- Sc2Ru [I4/mmm]: r²SCAN elongation of the equilibrium shape 1, flatness of the equilibrium shape 1.91, share of the equilibrium shape on its main form of face 32 %, mean surface energy of the equilibrium shape 1.387 J/m², formation energy of a 5 nm particle -0.276 eV per atom, sphericity of the equilibrium shape 0.89